Crystal; Space group; Method; Result
Sc2FeAgC; P4/mmm; r²SCAN; "interband imaginary permittivity ε″ at 0.5 eV 54; interband imaginary permittivity ε″ at 0.75 eV 33; interband imaginary permittivity ε″ at 1 eV 17; interband imaginary permittivity ε″ at 1.25 eV 13; interband imaginary permittivity ε″ at 1.5 eV 13; interband imaginary permittivity ε″ at 2 eV 14"
LaAu3Sn; Cmcm; r²SCAN; "interband imaginary permittivity ε″ at 0.5 eV 85; interband imaginary permittivity ε″ at 0.75 eV 58; interband imaginary permittivity ε″ at 1 eV 36; interband imaginary permittivity ε″ at 1.25 eV 25; interband imaginary permittivity ε″ at 1.5 eV 19; interband imaginary permittivity ε″ at 2 eV 17"
YRu₃B₂; No. 191; r²SCAN; "interband imaginary permittivity ε″ at 3 eV 16; interband imaginary permittivity ε″ at 5 eV 7.9"
MoRh₅Zn₄; No. 123; r²SCAN; "interband imaginary permittivity ε″ at 0.5 eV 78; interband imaginary permittivity ε″ at 0.75 eV 41; interband imaginary permittivity ε″ at 1 eV 27; interband imaginary permittivity ε″ at 1.25 eV 20; interband imaginary permittivity ε″ at 1.5 eV 22; interband imaginary permittivity ε″ at 2 eV 20"
Cu₃Al; No. 71; r²SCAN; "interband imaginary permittivity ε″ at 0.5 eV 32; interband imaginary permittivity ε″ at 0.75 eV 14; interband imaginary permittivity ε″ at 1 eV 18; interband imaginary permittivity ε″ at 1.25 eV 8.5; interband imaginary permittivity ε″ at 1.5 eV 4.7; interband imaginary permittivity ε″ at 2 eV 2.0"
Hf2MoAl; Fm-3m; r²SCAN; "interband imaginary permittivity ε″ at 3 eV 23; interband imaginary permittivity ε″ at 5 eV 8.0"
Sc₃Ru₂Ir; No. 164; r²SCAN; "interband imaginary permittivity ε″ at 0.5 eV 25; interband imaginary permittivity ε″ at 0.75 eV 8.1; interband imaginary permittivity ε″ at 1 eV 3.3; interband imaginary permittivity ε″ at 1.25 eV 6.1; interband imaginary permittivity ε″ at 1.5 eV 5.9; interband imaginary permittivity ε″ at 2 eV 11"
La₃ScAl₈; No. 160; r²SCAN; "interband imaginary permittivity ε″ at 3 eV 17; interband imaginary permittivity ε″ at 5 eV 7.7"
Ca₂Rh₅GaP₂; No. 127; r²SCAN; "interband imaginary permittivity ε″ at 3 eV 9.8; interband imaginary permittivity ε″ at 5 eV 7.3"
Zr₂TaZn₆; No. 191; r²SCAN; "interband imaginary permittivity ε″ at 0.5 eV 29; interband imaginary permittivity ε″ at 0.75 eV 27; interband imaginary permittivity ε″ at 1 eV 22; interband imaginary permittivity ε″ at 1.25 eV 20; interband imaginary permittivity ε″ at 1.5 eV 25; interband imaginary permittivity ε″ at 2 eV 19"
Zr₂Ni₂Sn; No. 136; r²SCAN; "interband imaginary permittivity ε″ at 3 eV 18; interband imaginary permittivity ε″ at 5 eV 10"
C14 VBe₂; -; r²SCAN; "interband imaginary permittivity ε″ at 0.5 eV 65; interband imaginary permittivity ε″ at 0.75 eV 50; interband imaginary permittivity ε″ at 1 eV 40; interband imaginary permittivity ε″ at 1.25 eV 41; interband imaginary permittivity ε″ at 1.5 eV 36; interband imaginary permittivity ε″ at 2 eV 25"